Simulation summary

crystal	space group	system	experiment	method	result
S2SeZr	P2_1/m	300 K	-	r2SCAN+rVV10	lattice component of thermal conductivity (κl) 11 W m⁻¹ K⁻¹; lattice thermal conductivity κ_pure of isotopically pure material 12 W m⁻¹ K⁻¹; lattice thermal conductivity at a crystallite size of 100 nm 6.3 W m⁻¹ K⁻¹; lattice heat diffusivity 6.8 mm²/s; isochoric heat capacity per unit volume 1.68 MJ/(m³ K); heat-capacity-weighted mean anharmonic linewidth relative to frequency (%) 0.98
Ba2O8Sn3	C2/m	600 K	-	DFT (r2SCAN)	lattice component of thermal conductivity (κl) 3.3 W m⁻¹ K⁻¹; lattice thermal conductivity κ_pure of isotopically pure material 3.3 W m⁻¹ K⁻¹; lattice thermal conductivity at a crystallite size of 100 nm 2.4 W m⁻¹ K⁻¹; lattice heat diffusivity 1.4 mm²/s; isochoric heat capacity per unit volume 2.40 MJ/(m³ K); heat-capacity-weighted mean anharmonic linewidth relative to frequency (%) 3.9
AlCuHfS4	Imma	600 K	-	DFT (r2SCAN)	lattice thermal conductivity κL in the a direction 2.0 W m⁻¹ K⁻¹; LTC along the b-axis 2.1 W m⁻¹ K⁻¹; lattice part of the thermal conductivity along c 1.6 W m⁻¹ K⁻¹
MnS3Sr2	Pnma	300 K	-	DFT (r2SCAN)	lattice component of thermal conductivity (κl) 2.1 W m⁻¹ K⁻¹; lattice thermal conductivity κ_pure of isotopically pure material 2.1 W m⁻¹ K⁻¹; lattice thermal conductivity at a crystallite size of 100 nm 1.6 W m⁻¹ K⁻¹; lattice heat diffusivity 1.3 mm²/s; isochoric heat capacity per unit volume 1.61 MJ/(m³ K); heat-capacity-weighted mean anharmonic linewidth relative to frequency (%) 1.8
gallium(III) telluride	Cc	300 K	Ga2Te3 (defect zinc blende, F-43m): thermal conductivity = 0.469 W/(m K) (lattice part)	r2SCAN+rVV10	lattice thermal conductivity κL in the a direction 3.5 W m⁻¹ K⁻¹; LTC along the b-axis 2.6 W m⁻¹ K⁻¹; lattice part of the thermal conductivity along c 3.7 W m⁻¹ K⁻¹
copper arsenate	P-1	600 K	-	DFT (r2SCAN)	lattice component of thermal conductivity (κl) 3.3 W m⁻¹ K⁻¹; lattice thermal conductivity κ_pure of isotopically pure material 3.3 W m⁻¹ K⁻¹; lattice thermal conductivity at a crystallite size of 100 nm 2.7 W m⁻¹ K⁻¹; lattice heat diffusivity 1.0 mm²/s; isochoric heat capacity per unit volume 3.18 MJ/(m³ K); heat-capacity-weighted mean anharmonic linewidth relative to frequency (%) 4.4
SSe2	C2	600 K	-	r2SCAN+rVV10	lattice component of thermal conductivity (κl) 0.89 W m⁻¹ K⁻¹; lattice thermal conductivity κ_pure of isotopically pure material 0.89 W m⁻¹ K⁻¹; lattice thermal conductivity at a crystallite size of 100 nm 0.80 W m⁻¹ K⁻¹; lattice heat diffusivity 0.57 mm²/s; isochoric heat capacity per unit volume 1.56 MJ/(m³ K); heat-capacity-weighted mean anharmonic linewidth relative to frequency (%) 7.8
O5Pd2Y2	P4_2/m	300 K	-	DFT (r2SCAN)	lattice component of thermal conductivity (κl) 7.3 W m⁻¹ K⁻¹; lattice thermal conductivity κ_pure of isotopically pure material 7.4 W m⁻¹ K⁻¹; lattice thermal conductivity at a crystallite size of 100 nm 4.7 W m⁻¹ K⁻¹; lattice heat diffusivity 2.8 mm²/s; isochoric heat capacity per unit volume 2.64 MJ/(m³ K); heat-capacity-weighted mean anharmonic linewidth relative to frequency (%) 1.7